{"formula": "Ho2MnSi2", "sg": "C2/m", "xc": "DFT-r2SCAN", "width of the hyperbolic range of photon energy [eV]": 0.00, "chroma C*": 3, "lightness L*": 74.3, "redness a*": 1, "yellowness b*": 2, "share of sunlight that a flat surface absorbs [%]": 50}